Computed values

At the r2SCAN with spin–orbit coupling level, holes in calcium copper sulfide CaCu2S2 [P-3m1] shows a Seebeck coefficient S at T = 900 K and doping concentration 1e+18 cm⁻³ of 751 μV K⁻¹, a Seebeck coefficient S at T = 900 K and doping concentration 1e+19 cm⁻³ of 553 μV K⁻¹, a Seebeck coefficient S at T = 900 K and doping concentration 1e+20 cm⁻³ of 357 μV K⁻¹ and a Seebeck coefficient S at T = 900 K and doping concentration 1e+21 cm⁻³ of 177 μV K⁻¹.
At the PET-OMat-S (machine-learned potential) level, the cobalt palladium nickel germanide CoPdNi6Ge4 [P4mm] (SL with (m, n) = (1, 1)) shows a G_VRH of 35.70 GPa, a Young's modulus (Voigt–Reuss–Hill average) of 99.93 GPa, a second-order elastic constant C11 of 191.9 GPa, a second-order elastic constant C12 of 160.5 GPa, a second-order elastic constant C13 of 126.0 GPa and a second-order elastic constant C33 of 291.4 GPa.
At the DD-r2SCANH level, the calcium scandium oxide CaSc2O4 [Pnma] shows a calculated E_gap of 6.23 eV.
At the r2SCAN with HSE06 band edges level, Cu2GeS3 [Imm2] shows a p-type pinning energy E_pin(p) − E_VBM of -0.58 eV and an n-type pinning energy below the conduction band minimum of -0.11 eV.